Computed values

formula; symmetry; functional; result
Pb₂Ti₄O₉Cl₂; C2/m; SevenNet-0 (machine-learned potential); "volume of the conventional unit cell 549.9 Å³; number of formula units Z 2; volume per atom 16.17 Å³"
Na₂CaZn₂Se₄; C2/m; r²SCAN+rVV10; "volume of the conventional unit cell (18 atoms) 433.4 Å³; volume per atom 24.08 Å³"
Sr₂FeRuO₆; C2/m; r²SCAN+U; volume of the conventional unit cell (20 atoms) 241.6 Å³
PbCuO₂; Imma; r²SCAN+U; volume of the conventional unit cell (16 atoms) 228.0 Å³
CdInBiTe; R3m; SevenNet-0+D3(BJ) (machine-learned potential); volume of the conventional unit cell (hexagonal axes, 12 atoms) 440.4 Å³
LaMn₂Sb₂; P-3m1; vdW-DF2; "volume of the conventional unit cell 141.5 Å³; number of formula units Z 1; volume per atom 28.30 Å³"
C₄H₈N₂O₂Se; P-1; rVV10; "volume of the conventional unit cell 327.9 Å³; number of formula units Z 2"
MgMnSi; P4/nmm; r²SCAN+rVV10; "volume of the conventional unit cell 99.24 Å³; number of atoms in the cell 6"
Co₂NiCu₅; R-3m; DFT (r2SCAN); "volume of the conventional unit cell (hexagonal axes) 268.1 Å³; number of atoms in the cell 24"
Ag2InSbSe4; Aem2; PET-MAD-S 1.6 (machine-learned potential); volume of the conventional unit cell (Z = 4) 913.3 Å³
U₂Pt₂Sn; P4₂/mnm; DFT (r2SCAN); "volume of the conventional unit cell 451.0 Å³; number of formula units Z 4; volume per atom 22.55 Å³"
ordered Ge₀.₂₅Si₀.₇₅; C2/m; PET-OMat-S (machine-learned potential); "volume of the conventional unit cell 338.1 Å³; number of atoms in the cell 16"
Pt₇CdSb₂; I4/mmm; DFT (r2SCAN); "volume of the conventional unit cell 360.4 Å³; number of atoms in the cell 20"
UIrGe; Pnma; DFT (r2SCAN); "volume of the conventional unit cell (12 atoms) 228.4 Å³; volume per atom 19.03 Å³"
NbWS₄; C2/m; rVV10; volume of the conventional unit cell (Z = 2) 229.6 Å³
magnesium indium oxide; Imma; DFT (r2SCAN); "volume of the conventional unit cell (28 atoms) 351.1 Å³; volume per atom 12.54 Å³"
MgAg₂SiS₄; P1; MACE-MPA-0 (machine-learned potential); "volume of the conventional unit cell (Z = 2) 356.1 Å³; volume per atom 22.26 Å³"
EuAl2S4; Fddd; DFT (r2SCAN); "volume of the conventional unit cell 5139 Å³; number of formula units Z 32"
ZnPtAs; F-43m; PET-OMat-S (machine-learned potential); volume of the conventional unit cell (Z = 4) 218.9 Å³
AlInGa2As4; P-42m; vdW-DF-C09; "volume of the conventional unit cell 196.4 Å³; number of atoms in the cell 8; volume per atom 24.55 Å³"
IrNi₃Si₈; Cmmm; DFT-PBE; "volume of the conventional unit cell (24 atoms) 335.7 Å³; volume per atom 13.99 Å³"
Ba₃Au₄Sn₄; Immm; DFT (r2SCAN); "volume of the conventional unit cell 643.1 Å³; number of atoms in the cell 22"
Ba₂PtAu; Amm2; DFT-PBEsol; "volume of the conventional unit cell 239.4 Å³; number of atoms in the cell 8"
rock-salt PbSe; Fm-3m; r²SCAN+rVV10; volume of the conventional unit cell (8 atoms) 232.3 Å³